Calculated properties

WMo9 (P4/mmm)
functional: r²SCAN
states at Fermi level with spin-orbit coupling: 0.53 per eV per atom

PSe (#12), T/K = 600
functional: r2SCAN+rVV10
cubic forces at classical thermal displacements percent of harmonic: 22
four phonon percent of heat carrying phonons scattering: 37
tunnelling percent of conductivity: 4

HfVPt$_2$ (#74)
functional: PET-OMAD-S (machine-learned potential)
elastic Debye temperature: 267.8 K

MgCd$_4$S$_5$ (#160)
functional: r2SCAN+rVV10
rms displacement at 298 K (Mg, c): 0.124 Å
rms displacement at 298 K (Mg, perpendicular to c): 0.120 Å
rms displacement at 298 K (Cd, c): 0.139 Å
rms displacement at 298 K (Cd, perpendicular to c): 0.138 Å
rms displacement at 298 K (S, c): 0.123 Å
rms displacement at 298 K (S, perpendicular to c): 0.122 Å